Simulation summary

r2SCAN with HSE06's shift run on a-Se64As31Ge5 (remark: a learned potential made the glass) finished: refractive index at a wavelength of 1550 nm = 2.749
r2SCAN with HSE06's shift run on amorphous Ge41Sb7Se28S24 (remark: a learned potential made the glass) finished: refractive index at a wavelength of 1550 nm = 3.242